DFT results

crystal & symmetry & case & theory & remark & result \\
\hline
La2HfO5 & Pnma & temp. 600 K & r2SCAN & - & cubic forces at classical thermal displacements percent of harmonic 20; four phonon percent of heat carrying phonons scattering 8; tunnelling percent of conductivity 20 \\
KCr3Se3 & P6_3/m & temp. 600 K & r2SCAN & - & frequency below which heat is carried (50%) 54 cm-1; frequency below which heat is carried (90%) 143 cm-1 \\
Hf2Co2Sn & P4/mbm & - & r²SCAN + SOC & - & magnetic anisotropy constant -0.89 MJ/m³; magnetic anisotropy energy -0.23 meV per magnetic atom \\
BaZn2O3 & Cmc2_1 & - & r²SCAN+rVV10 & - & volume 14.7 Å³ per atom \\
a-Hf0.1667Si0.1667O0.6667 & - & Fe at an interstitial site, mean across sites & HSE06 & this method missed its lab check; a learned potential made the glass & vertical level above valence band (charge +3 to +2) 2.19 eV; vertical level below conduction band (charge +3 to +2) 3.75 eV; vertical level above valence band (charge +2 to +1) 5.14 eV; vertical level below conduction band (charge +2 to +1) 0.79 eV; vertical level above valence band (charge +1 to +2) 2.56 eV; vertical level below conduction band (charge +1 to +2) 3.38 eV \\
V5Cr4Rh & P4/mmm & - & r2SCAN & - & shear modulus 66.9 GPa; Young's modulus 173 GPa; Poisson ratio 0.30; density 7.31 g/cm³; hydrostatic bulk modulus 141 GPa; universal anisotropy index 0.87 \\
Ge(SeO3)2 & P21/c & Ge 3d core level, reference: germanium, in space group 227 & r2SCAN & - & binding energy from the valence band top 29.01 eV; binding energy shift -0.35 eV; initial state part of the shift -1.36 eV; screening part of the shift 1.02 eV \\
Li2AgVCl6 & R3 & - & r²SCAN+U shifted to the HSE06 gap & - & calculated onset above band gap 0.03 eV; onset of direct absorption at 10 per μm 4.34 eV; direct absorption at 589 nm 0.00 per μm; efficiency of an ideal solar cell 0.5 μm thick by direct absorption 7.7 % \\
Cu5Ge2S7 & C2 & - & r2SCAN & - & elastic constant (C46) -0.7 GPa \\
ScMg2Pd & Cmcm & - & r2SCAN & - & elastic constant (C11) 81.5 GPa; elastic constant (C12) 68.0 GPa; elastic constant (C13) 62.0 GPa; elastic constant (C22) 99.3 GPa; elastic constant (C23) 46.3 GPa; elastic constant (C33) 90.1 GPa \\
Y4Te7 & P-42m & - & r²SCAN+rVV10 & - & unscreened plasma energy of free electrons 3.77 eV; least unscreened plasma energy over polarisations 0.68 eV; lowest plasmon 1.42 eV; width of clear window above plasmon 0.00 eV; sunlight absorbed by an opaque piece 61 %; daylight through a 10 nm film 60 % \\
GaSiPS & P3m1 & at 600 K & r²SCAN+rVV10 & - & frequency below which heat is carried in 100 nm grains (50%) 96 cm-1; frequency below which heat is carried in 100 nm grains (90%) 183 cm-1 \\
AgCu2In4 & R-3m & - & HISS & - & density of states within about 0.2 eV of the Fermi level 0.313 states/eV per atom \\
SrMgB12 & P4/mmm & - & r2SCAN & - & hole mass (in the ab plane) 0.32 m_e; hole mass (along c) 0.31 m_e \\
Na3Pm2BiTe6 & C2/m & - & r²SCAN+rVV10 & 4f levels left out & calculated least direct gap 2.20 eV \\
Cd2SnSiAs4 & I-4 & In-for-Sn substitution & a hydrogen-like model (on r²SCAN+rVV10's band mass) & a hydrogen-like estimate & defect's acceptor level, above the valence-band top 0.02 eV; defect's deepest level, from the nearer band edge 0.02 eV \\